[DFT-r2SCAN] tetragonal AlAs (aluminum arsenide) in No. 136 (remark: doubtful): overall Grueneisen parameter (T = 300 K) = 0.535; vs measured: AlAs (F-43m): Grüneisen parameter 0.66 (high-temperature value, thermal expansion)